Simulation summary

RhGaAl2 intermetallic in Cmcm by r2SCAN → n(Al 3p) per atom summed over filled states 2.1, barycentre of the filled part of the Al 3p band referenced to the Fermi energy -4.16 eV